DFT results

[r2SCAN+rVV10] SrZnPd2Ga in I-4m2: unit cell volume (Z = 2) = 198.8 Å³
[r2SCANh] lithium thiophosphate in I-42m: unit cell volume (Z = 2) = 312.3 Å³
[sX-LDA] Au2CdSiTe4 in I-42m: unit cell volume (Z = 2) = 479.3 Å³, volume per atom = 29.96 Å³
[PET-MAD-S 1.6 (machine-learned potential)] Zr5Zn in P4/mmm: unit cell volume (6 atoms) = 131.3 Å³
[DFT (PBEsol)] Bi2VAlO6 in P4/mmm: unit cell volume = 110.9 Å³, number of formula units Z = 1, volume per atom = 11.09 Å³
[DFT (PBE)] PbCd2F6 in I4/mmm: unit cell volume (18 atoms) = 269.0 Å³, volume per atom = 14.95 Å³
[PET-MAD-S 1.6 (machine-learned potential)] ZnLa2N2 in I4/mmm: unit cell volume = 177.2 Å³, number of atoms in the cell = 10
[r2SCAN+rVV10] Co3Ni in Pm-3m: unit cell volume (Z = 1) = 42.36 Å³
[DFT (r2SCAN)] Zr4Zn2O in C2/m: unit cell volume = 245.7 Å³, number of formula units Z = 2, volume per atom = 17.55 Å³
[DFT (PBEsol)] SrPd in Cmcm: unit cell volume (8 atoms) = 209.0 Å³, volume per atom = 26.12 Å³
[DFT (r2SCAN)] AlGeSe in R-3m: unit cell volume (hexagonal axes, 18 atoms) = 449.6 Å³
[r2SCAN+rVV10] BaLu2S4 in Cmcm: unit cell volume = 681.5 Å³, number of atoms in the cell = 28
[Stillinger-Weber (force field)] Cd5ZnTe6 in P3m1: unit cell volume (12 atoms) = 395.2 Å³
[DFT (PBEsol)] iridium monoboride in Pnma: unit cell volume = 88.83 Å³, number of formula units Z = 4
[hybrid DFT (HSE06)] Ba4SrO5 in Cmcm: unit cell volume = 815.6 Å³, number of formula units Z = 4
[r2SCAN+rVV10] Mg4In4SiTe12 in C2: unit cell volume (42 atoms) = 1459 Å³
[MACE-MPA-0 (machine-learned potential)] Ru3Ir4Co in Amm2: unit cell volume (Z = 2) = 222.1 Å³, volume per atom = 13.88 Å³
[r2SCAN+U] CuVO2 in C2/m: unit cell volume (Z = 2) = 89.84 Å³
[DFT (r2SCAN)] InGa6As3Sb4 in R3m: unit cell volume (hexagonal axes, 42 atoms) = 1138 Å³
[DFT (PBE)] Al2O3 in Pnnm: unit cell volume = 138.3 Å³, number of atoms in the cell = 10
[SCAN] Ir3Te2 in R32: unit cell volume (hexagonal axes, Z = 3) = 290.2 Å³
[hybrid DFT (HSE06)] In2Al2PSb3 in Pmm2: unit cell volume (8 atoms) = 235.9 Å³
[PET-OMat-S (machine-learned potential)] FeNi in R-3m: unit cell volume (hexagonal axes, Z = 3) = 67.31 Å³
[r2SCAN+rVV10] 4Ha-niobium diselenide: unit cell volume (Z = 4) = 268.9 Å³
[HSE06+D3] C8H4N2Se2 in P21/c: unit cell volume = 411.8 Å³, number of atoms in the cell = 32
[HSEsol] zircon-type lutetium phosphate: unit cell volume = 270.5 Å³, number of formula units Z = 4, volume per atom = 11.27 Å³
[DFT (r2SCAN)] Na3RhAu2Sn3 in P-62m: unit cell volume (9 atoms) = 191.3 Å³
[SevenNet-0+D3(BJ) (machine-learned potential)] CaInAs in P3m1: unit cell volume = 79.27 Å³, number of formula units Z = 1
[PBE+D3(BJ)] TiSnS4 in P-3m1: unit cell volume (6 atoms) = 122.2 Å³, volume per atom = 20.37 Å³
[DFT (r2SCAN)] SrZnAsF in P4/nmm: unit cell volume = 153.1 Å³, number of formula units Z = 2
[DFT (PBEsol)] Al5Se8 in F-43m: unit cell volume = 1115 Å³, number of formula units Z = 4
[DFT (PBEsol)] RuCo4NiTi2 in R-3m: unit cell volume (hexagonal axes) = 286.2 Å³, number of formula units Z = 3